Q: What does r²SCAN + SOC give for n-type carriers in inverse perovskite Sc3InC (remark: The undoped crystal's own electrons and holes change the coefficient by 10 μV/K or more up to 10²⁰ per cm³ at 300 K, up to 10²⁰ at 600 K and up to 10²¹ at 900 K, and the second set's often at heavier doping and lower temperature too. Those values hang on the overlap, and on giving electrons and holes the same relaxation time. r2SCAN can close a real gap. HSE06 gives these bands no gap)?
A: The S at carrier concentration 1e+18 cm⁻³ and T = 300 K is -38 μV K⁻¹, the S at carrier concentration 1e+19 cm⁻³ and T = 300 K is -39 μV K⁻¹, the S at carrier concentration 1e+20 cm⁻³ and T = 300 K is -48 μV K⁻¹ and the S at carrier concentration 1e+21 cm⁻³ and T = 300 K is -41 μV K⁻¹.

Q: What does HSE06 + SOC give for holes in Cu3AsSeS3 (Cm)?
A: The S at carrier concentration 1e+18 cm⁻³ and T = 300 K is 485 μV K⁻¹, the S at carrier concentration 1e+19 cm⁻³ and T = 300 K is 303 μV K⁻¹, the S at carrier concentration 1e+20 cm⁻³ and T = 300 K is 160 μV K⁻¹ and the S at carrier concentration 1e+21 cm⁻³ and T = 300 K is 55 μV K⁻¹.